r²SCAN predicts that CaMgPN3 (Cc, No. 9) has a formation energy of -1.2 eV/atom.
r²SCAN predicts that LaNiRh2B2 (Cmmm) has a formation energy of -0.6 eV/atom.